Crystal & Symmetry & Theory & Remark & Result \\
\hline
LiSrTiH6 & F-43m & r2SCAN & another spin order may be lower & net magnetisation per formula unit 1.00 μB \\
chalcopyrite AgGaSe2 & I-42d & r²SCAN+rVV10 & - & total spin moment per formula unit 0.00 μB \\
BaSrRu2O6 & P4/mmm & PBE & - & magnetic moment per formula unit 3.75 μB \\
AgFeInF6 & P321 & r2SCAN & another spin order may be lower & magnetic moment per formula unit 4.01 μB \\
LaNiGe3 & I4mm & r2SCAN & - & total magnetic moment 0.00 μB/formula unit \\
K2NiPdF6 & R32 & r²SCAN+U & - & magnetic moment per formula unit 0.00 μB \\
MgNi2As2 & I4/mmm & r2SCAN & - & total spin moment 0.00 μB per formula unit \\
MoMnCo2 & Fm-3m & r2SCAN & - & net moment 6.74 μB/formula unit \\
Fe4Pt3Pd & Pmmm & r²SCAN+SOC & - & total magnetic moment per formula unit 14.09 μB \\
MgZr5Ru4 & P4/mmm & r2SCAN & - & net magnetisation per formula unit 0.00 μB \\
MgCoGeO4 & Pnma & r2SCAN & - & net magnetic moment 0.00 μB/formula unit \\
Nb2VO6 & P21/c & r²SCAN+U & - & total spin moment 0.00 μB/formula unit \\
Ba2TmCu3O6 & P4/mmm & r2SCAN & 4f moments left out & magnetic moment 0.00 μB/formula unit \\
CrMnPGe & P3m1 & r2SCAN & not the ground state & magnetic moment 2.71 μB/formula unit \\
K2PoO3 & P31m & HSE06 & - & net moment per formula unit 0.00 μB \\
Ca3Sb2I6 & R-3m & optB86b-vdW & - & total spin moment 0.00 μB per formula unit \\
LiWSbO6 & R3 & r2SCAN & - & total magnetic moment 0.00 μB/formula unit \\
In3P2SI & Pmn21 & r²SCAN+rVV10 & - & magnetic moment per formula unit 0.00 μB \\
CoAuCuIn & F-43m & LDA & - & net moment per formula unit 0.40 μB \\
MnAl (manganese aluminum) & P4/mmm & LDA & other calculations of this phase find no net moment & net magnetisation per formula unit 2.36 μB \\
Ba2LaAg2 & P4/mmm & r2SCAN & the magnetic order is undecided & total spin moment 0.28 μB per formula unit \\
double perovskite La2MgGeO6 & - & r2SCAN & - & magnetic moment 0.00 μB per formula unit \\
MnNi4Si2Ge4 & I-42m & PBEsol & another spin order may be lower & total magnetic moment 3.99 μB/formula unit \\
BaRh3Pb2 & P6mm & r2SCAN & - & net magnetic moment 0.00 μB per formula unit \\